DFT results

With an estimate of Eu²⁺'s light (r2SCAN+U ΔSCF and a learned potential's force constants, scaled to measurement), we obtain for γ-Ca2O4Si an estimated Eem(Eu²⁺, 5d → 4f) of 1.35 eV.